crystal	space group	method	VB1–VB2 splitting [eV]
monoclinic C₈H₁₇N₃O₅	P2₁, No. 4	r²SCAN+rVV10	0.00
monoclinic Cs₂SrZn₂Se₄	C2/m, No. 12	r²SCAN+rVV10	0.11
orthorhombic SrCa₂Se₃	Immm, No. 71	r²SCAN+rVV10	0.00
C17H13NO3	P-1	r²SCAN+rVV10	0.05
rhombohedral NaAgSn₂Br₆	R3, No. 146	r²SCAN+rVV10	0.51
trigonal CsInBiH	P3m1, No. 156	r²SCAN+rVV10	0.00
triclinic Li₄Mo₅O₁₇	P1̄, No. 2	DFT-r2SCAN	0.00
monoclinic KBS₄O₁₂Cl₄	Cc, No. 9	DFT-r2SCAN	0.00
rhombohedral RaPdF₆	R3̄m, No. 166	DFT-r2SCAN	0.04
half-Heusler YNiSb	-	DFT-r2SCAN	0.00
Li2SiSeS2	Cmc21	DFT-r2SCAN	0.00
monoclinic C₁₃H₁₆N₂O₂	Cc, No. 9	r²SCAN+rVV10	0.00
orthorhombic Rb₂Te₃	Immm, No. 71	r²SCAN+rVV10	0.21
cubic CuPF₆	Fm3̄m, No. 225	DFT-r2SCAN	0.00
tetragonal Tl₂InBr₅	I4mm, No. 107	r²SCAN+rVV10	0.00
rhombohedral RbYBe₂Br₈	R3̄, No. 148	r²SCAN+rVV10	0.17